DFT results

Within r2SCAN meta-GGA, Ge2WN4 (space group P63/mmc) is found to have a cell volume of 160.4 Å³, a number of formula units Z of 2 and a volume per atom of 11.46 Å³.
TaMn2 (space group P63/mmc) was studied in MACE-MPA-0 (machine-learned potential), where its conventional cell volume (12 atoms) equals 156.5 Å³.
Within r2SCAN meta-GGA, LiAlO2 (space group P41212) is found to have a unit-cell volume (Z = 4) of 166.4 Å³ and a volume per atom of 10.40 Å³.
Within DFT (PBEsol), Rb2CuCl4 (space group Cmce) is found to have a unit cell volume of 761.7 Å³ and a number of formula units Z of 4.
Within DFT (PBE), CuGaBS4 (space group I-4) is found to have a unit-cell volume of 249.3 Å³, a number of formula units Z of 2 and a volume per atom of 17.81 Å³.
Within optB86b-vdW, cotunnite-type SrH2 (space group Pnma) is found to have a unit cell volume of 175.1 Å³ and a number of atoms in the cell of 12.
BaSrTi2O6 (space group P4/mmm) was studied in SevenNet-0+D3(BJ) (machine-learned potential), where its unit cell volume equals 124.5 Å³ and its number of atoms in the cell equals 10.
Within PET-OMat-S (machine-learned potential), ScGa3Al4N8 (space group R-3m) is found to have a volume of the unit cell (hexagonal axes) of 448.0 Å³, a number of atoms in the cell of 48 and a volume per atom of 9.333 Å³.
LuBi2O4I (space group P4/mmm) was studied in DFT-LDA, where its unit cell volume equals 136.9 Å³ and its number of formula units Z equals 1.
Within DFT (PBEsol), hexagonal close-packed Re is found to have a unit cell volume (2 atoms) of 29.12 Å³.
Within DFT (PBE), bct Sn (space group I4/mmm) (remark: doubtful) is found to have a volume of the conventional unit cell (2 atoms) of 55.47 Å³.
TeMoO6 (space group P4/mmm) was studied in DFT (PBEsol) (remark: doubtful), where its volume of the unit cell equals 108.7 Å³ and its number of atoms in the cell equals 8.
Within PET-OMat-S (machine-learned potential), Ta3C2 (space group P63/mmc) is found to have a conventional cell volume (Z = 2) of 134.3 Å³.
Within r2SCAN meta-GGA, MnCuP (space group Pnma) is found to have a conventional cell volume (12 atoms) of 161.5 Å³.
ZrSn2Se6 (space group R-3) was studied in rVV10, where its volume of the conventional unit cell (hexagonal axes) equals 728.7 Å³, its number of formula units Z equals 3 and its volume per atom equals 26.99 Å³.
Within r²SCAN+rVV10, Nb2Ni7 (space group C2/m) is found to have a conventional cell volume of 212.0 Å³, a number of formula units Z of 2 and a volume per atom of 11.78 Å³.
Ba3Cd4Ge2 (space group C2/m) was studied in r2SCAN meta-GGA, where its volume of the unit cell (Z = 2) equals 567.9 Å³ and its volume per atom equals 31.55 Å³.
Within PBE0, MgBeSnPbAs4 (space group I-4) is found to have a unit-cell volume (Z = 2) of 403.3 Å³ and a volume per atom of 25.21 Å³.
Na2CdI4 (space group Cmmm) was studied in MACE-MPA-0 (machine-learned potential), where its unit cell volume (14 atoms) equals 539.3 Å³ and its volume per atom equals 38.52 Å³.
face-centered cubic Al was studied in DFT (PBEsol), where its unit cell volume equals 64.92 Å³, its number of atoms in the cell equals 4 and its volume per atom equals 16.23 Å³.
WMoZn12 (space group R-3m) was studied in MACE-MPA-0 (machine-learned potential), where its cell volume (hexagonal axes) equals 682.0 Å³, its number of atoms in the cell equals 42 and its volume per atom equals 16.24 Å³.
Within DFT-LDA, yellow TlI is found to have a unit cell volume of 283.2 Å³, a number of formula units Z of 4 and a volume per atom of 35.40 Å³.
Within r2SCAN meta-GGA, InGa2AlO6 (space group Cm) is found to have a unit cell volume of 220.7 Å³, a number of atoms in the cell of 20 and a volume per atom of 11.04 Å³.
Zn5Ge (space group R32) was studied in DFT (PBE), where its unit-cell volume (hexagonal axes) equals 308.3 Å³ and its number of atoms in the cell equals 18.